Simulation summary

1. tetragonal barium calcium silicide BaCaSi (P4/nmm), valence-band holes: HSE06 + spin-orbit coupling Seebeck coefficient at 900 K (doping 1e+18 per cm³) -177 μV/K, Seebeck coefficient at 900 K (doping 1e+19 per cm³) 32 μV/K, Seebeck coefficient at 900 K (doping 1e+20 per cm³) 340 μV/K, Seebeck coefficient at 900 K (doping 1e+21 per cm³) 181 μV/K
2. orthorhombic molybdenum dioxydifluoride (Cmcm), at 300 K: r²SCAN+rVV10 frequency below which heat is carried (50%) 101 cm-1, frequency below which heat is carried (90%) 650 cm-1